Calculated properties

| compound | space group | functional | spin polarization at the Fermi level [%] |
|---|---|---|---|
| CeFe4As12 | Im-3 | DFT-r2SCAN | 100 |
| Ti4AuSbN2 | P-6m2 | DFT-r2SCAN | 10 |